[r²SCAN] Y₄Ge₂N (#139): interband imaginary permittivity ε″ at 0.5 eV = 37, interband imaginary permittivity ε″ at 0.75 eV = 19, interband imaginary permittivity ε″ at 1 eV = 12, interband imaginary permittivity ε″ at 1.25 eV = 9.0, interband imaginary permittivity ε″ at 1.5 eV = 11, interband imaginary permittivity ε″ at 2 eV = 14
[r²SCAN] LaAg3Sn2 (C2/m): interband imaginary permittivity ε″ at 0.5 eV = 44, interband imaginary permittivity ε″ at 0.75 eV = 32, interband imaginary permittivity ε″ at 1 eV = 25, interband imaginary permittivity ε″ at 1.25 eV = 24, interband imaginary permittivity ε″ at 1.5 eV = 24, interband imaginary permittivity ε″ at 2 eV = 23
[r²SCAN] TmMn₆Ge₆ (#191): interband imaginary permittivity ε″ at 0.5 eV = 57, interband imaginary permittivity ε″ at 0.75 eV = 32, interband imaginary permittivity ε″ at 1 eV = 33, interband imaginary permittivity ε″ at 1.25 eV = 30, interband imaginary permittivity ε″ at 1.5 eV = 28, interband imaginary permittivity ε″ at 2 eV = 25
[r²SCAN] TiTa₂W₈ (#12): interband imaginary permittivity ε″ at 3 eV = 19, interband imaginary permittivity ε″ at 5 eV = 19
[r²SCAN] Sc3RuIn (Fmmm): interband imaginary permittivity ε″ at 0.5 eV = 80, interband imaginary permittivity ε″ at 0.75 eV = 56, interband imaginary permittivity ε″ at 1 eV = 37, interband imaginary permittivity ε″ at 1.25 eV = 26, interband imaginary permittivity ε″ at 1.5 eV = 21, interband imaginary permittivity ε″ at 2 eV = 20
[r²SCAN] Ba₂MgRh₂ (#71): interband imaginary permittivity ε″ at 3 eV = 14, interband imaginary permittivity ε″ at 5 eV = 4.2
[r²SCAN] Sr₂MgCu₂ (#71): interband imaginary permittivity ε″ at 0.5 eV = 56, interband imaginary permittivity ε″ at 0.75 eV = 48, interband imaginary permittivity ε″ at 1 eV = 35, interband imaginary permittivity ε″ at 1.25 eV = 25, interband imaginary permittivity ε″ at 1.5 eV = 15, interband imaginary permittivity ε″ at 2 eV = 8.3
[r²SCAN] La₂Pd₃Ga₄Ge (#115): interband imaginary permittivity ε″ at 3 eV = 8.9, interband imaginary permittivity ε″ at 5 eV = 7.4
[r²SCAN] Mg₄PtAg₂ (#166): interband imaginary permittivity ε″ at 0.5 eV = 40, interband imaginary permittivity ε″ at 0.75 eV = 42, interband imaginary permittivity ε″ at 1 eV = 32, interband imaginary permittivity ε″ at 1.25 eV = 35, interband imaginary permittivity ε″ at 1.5 eV = 33, interband imaginary permittivity ε″ at 2 eV = 16
[r²SCAN] BaCa2YPd (P4/mmm): interband imaginary permittivity ε″ at 0.5 eV = 55, interband imaginary permittivity ε″ at 0.75 eV = 42, interband imaginary permittivity ε″ at 1 eV = 32, interband imaginary permittivity ε″ at 1.25 eV = 19, interband imaginary permittivity ε″ at 1.5 eV = 16, interband imaginary permittivity ε″ at 2 eV = 11
[r²SCAN] Ru₅Ga₄Ge (#123): interband imaginary permittivity ε″ at 0.5 eV = 31, interband imaginary permittivity ε″ at 0.75 eV = 9.1, interband imaginary permittivity ε″ at 1 eV = 4.7, interband imaginary permittivity ε″ at 1.25 eV = 2.8, interband imaginary permittivity ε″ at 1.5 eV = 5.4, interband imaginary permittivity ε″ at 2 eV = 5.7
[r²SCAN] Rh₂NbGe (#139): interband imaginary permittivity ε″ at 3 eV = 23, interband imaginary permittivity ε″ at 5 eV = 12
[r²SCAN] Mg5Ga4Al (P4/mmm): interband imaginary permittivity ε″ at 0.5 eV = 30, interband imaginary permittivity ε″ at 0.75 eV = 13, interband imaginary permittivity ε″ at 1 eV = 17, interband imaginary permittivity ε″ at 1.25 eV = 34, interband imaginary permittivity ε″ at 1.5 eV = 17, interband imaginary permittivity ε″ at 2 eV = 26
[r²SCAN] Hf₂Zn₂In (#127): interband imaginary permittivity ε″ at 0.5 eV = 47, interband imaginary permittivity ε″ at 0.75 eV = 27, interband imaginary permittivity ε″ at 1 eV = 23, interband imaginary permittivity ε″ at 1.25 eV = 22, interband imaginary permittivity ε″ at 1.5 eV = 24, interband imaginary permittivity ε″ at 2 eV = 23
[r2SCAN+rVV10] RbSrSnSe₃ (#63): interband imaginary permittivity ε″ at 3 eV = 1.2, interband imaginary permittivity ε″ at 5 eV = 7.8
[r²SCAN] CaZr2N3 (Immm): interband imaginary permittivity ε″ at 3 eV = 4.4, interband imaginary permittivity ε″ at 5 eV = 6.3
[r²SCAN] YAg₂Au₄Al (#166): interband imaginary permittivity ε″ at 3 eV = 6.7, interband imaginary permittivity ε″ at 5 eV = 5.9
[r²SCAN] La2Ag3Zn2 (Cmcm): interband imaginary permittivity ε″ at 0.5 eV = 112, interband imaginary permittivity ε″ at 0.75 eV = 71, interband imaginary permittivity ε″ at 1 eV = 42, interband imaginary permittivity ε″ at 1.25 eV = 30, interband imaginary permittivity ε″ at 1.5 eV = 20, interband imaginary permittivity ε″ at 2 eV = 14
[r²SCAN] MgTiPd₂Ga₂ (#164): interband imaginary permittivity ε″ at 3 eV = 14, interband imaginary permittivity ε″ at 5 eV = 7.1
[r²SCAN] Ti₃Sn (#59): interband imaginary permittivity ε″ at 0.5 eV = 64, interband imaginary permittivity ε″ at 0.75 eV = 45, interband imaginary permittivity ε″ at 1 eV = 35, interband imaginary permittivity ε″ at 1.25 eV = 29, interband imaginary permittivity ε″ at 1.5 eV = 29, interband imaginary permittivity ε″ at 2 eV = 21
[r²SCAN] Sc₄PdPt₂Au (#166): interband imaginary permittivity ε″ at 3 eV = 3.8, interband imaginary permittivity ε″ at 5 eV = 15
[r²SCAN] ScPt₅ (#189): interband imaginary permittivity ε″ at 3 eV = 17, interband imaginary permittivity ε″ at 5 eV = 9.9
[r²SCAN] MnFe₆Ge₆ (#191): interband imaginary permittivity ε″ at 3 eV = 13, interband imaginary permittivity ε″ at 5 eV = 13
[r²SCAN] CaRuN₃ (#10): interband imaginary permittivity ε″ at 0.5 eV = 58, interband imaginary permittivity ε″ at 0.75 eV = 42, interband imaginary permittivity ε″ at 1 eV = 31, interband imaginary permittivity ε″ at 1.25 eV = 23, interband imaginary permittivity ε″ at 1.5 eV = 22, interband imaginary permittivity ε″ at 2 eV = 18
[r²SCAN] NbW₃ (#123): interband imaginary permittivity ε″ at 0.5 eV = 22, interband imaginary permittivity ε″ at 0.75 eV = 28, interband imaginary permittivity ε″ at 1 eV = 32, interband imaginary permittivity ε″ at 1.25 eV = 32, interband imaginary permittivity ε″ at 1.5 eV = 30, interband imaginary permittivity ε″ at 2 eV = 23
[r²SCAN] La₈PtIn₂ (#12): interband imaginary permittivity ε″ at 0.5 eV = 74, interband imaginary permittivity ε″ at 0.75 eV = 56, interband imaginary permittivity ε″ at 1 eV = 42, interband imaginary permittivity ε″ at 1.25 eV = 35, interband imaginary permittivity ε″ at 1.5 eV = 34, interband imaginary permittivity ε″ at 2 eV = 24
[r²SCAN] Ca8Pd2Sn (C2/m): interband imaginary permittivity ε″ at 3 eV = 5.6, interband imaginary permittivity ε″ at 5 eV = 4.1
[r²SCAN] Ca5Sn4 (C2/m): interband imaginary permittivity ε″ at 0.5 eV = 6.7, interband imaginary permittivity ε″ at 0.75 eV = 6.8, interband imaginary permittivity ε″ at 1 eV = 12, interband imaginary permittivity ε″ at 1.25 eV = 13, interband imaginary permittivity ε″ at 1.5 eV = 14, interband imaginary permittivity ε″ at 2 eV = 20
[r²SCAN] MnCo₄ (#87): interband imaginary permittivity ε″ at 3 eV = 15, interband imaginary permittivity ε″ at 5 eV = 6.7
[r²SCAN] Ba₂ZrO₃ (#71): interband imaginary permittivity ε″ at 3 eV = 2.7, interband imaginary permittivity ε″ at 5 eV = 3.0
[r²SCAN] Mg₈Ag₂Ga (#71): interband imaginary permittivity ε″ at 3 eV = 7.4, interband imaginary permittivity ε″ at 5 eV = 1.4
[r2SCAN+rVV10] NbTe₂ (niobium ditelluride) (#194): interband imaginary permittivity ε″ at 3 eV = 9.4, interband imaginary permittivity ε″ at 5 eV = 11